First-principles data

Nb3Se2 [I4/mmm] by r2SCAN -> resistivity rise at 300 K 0.36 % per K, resistivity at 77 K 4.1 μΩ cm, resistivity of 8nm wire along best of three axes at 300 K 32 μΩ cm, current weighted mean free path at 300 K 7.9 nm, Drude lifetime at 300 K 11 fs, electronic thermal conductivity by Wiedemann Franz at 300 K 27 W/(m K)
NiHf<sub>6</sub>Sb<sub>2</sub> [P-62m, No. 189] by r2SCAN -> resistivity rise at 300 K 0.35 % per K, resistivity at 77 K 8.4 μΩ cm, resistivity of 8nm wire along best of three axes at 300 K 21 μΩ cm, current weighted mean free path at 300 K 4.3 nm, Drude lifetime at 300 K 9.8 fs, electronic thermal conductivity by Wiedemann Franz at 300 K 16 W/(m K)
Zr<sub>4</sub>C<sub>3</sub>O [Cmmm, No. 65] by r2SCAN -> resistivity rise at 300 K 0.47 % per K, resistivity at 77 K 1.1 μΩ cm, resistivity of 8nm wire along best of three axes at 300 K 25 μΩ cm, current weighted mean free path at 300 K 9.3 nm, Drude lifetime at 300 K 12 fs, electronic thermal conductivity by Wiedemann Franz at 300 K 42 W/(m K)
cubic Laves phase Cr<sub>2</sub>Ta by r2SCAN -> resistivity rise at 300 K 0.38 % per K, resistivity at 77 K 4.4 μΩ cm, resistivity of 8nm wire along best of three axes at 300 K 52 μΩ cm, current weighted mean free path at 300 K 3.4 nm, Drude lifetime at 300 K 7.2 fs, electronic thermal conductivity by Wiedemann Franz at 300 K 19 W/(m K)
Al<sub>3</sub>AuLa [I4mm, No. 107] by r2SCAN -> resistivity rise at 300 K 0.37 % per K, resistivity at 77 K 2.2 μΩ cm, resistivity of 8nm wire along best of three axes at 300 K 37 μΩ cm, current weighted mean free path at 300 K 17 nm, Drude lifetime at 300 K 19 fs, electronic thermal conductivity by Wiedemann Franz at 300 K 50 W/(m K)
Ag<sub>7</sub>Pt [Fm-3m, No. 225] by r2SCAN -> resistivity rise at 300 K 0.35 % per K, resistivity at 77 K 0.50 μΩ cm, resistivity of 8nm wire along best of three axes at 300 K 21 μΩ cm, current weighted mean free path at 300 K 57 nm, Drude lifetime at 300 K 46 fs, electronic thermal conductivity by Wiedemann Franz at 300 K 280 W/(m K)
C15 Al<sub>2</sub>Sr by r2SCAN -> resistivity rise at 300 K 0.37 % per K, resistivity at 77 K 2.2 μΩ cm, resistivity of 8nm wire along best of three axes at 300 K 37 μΩ cm, current weighted mean free path at 300 K 8.0 nm, Drude lifetime at 300 K 9.8 fs, electronic thermal conductivity by Wiedemann Franz at 300 K 42 W/(m K)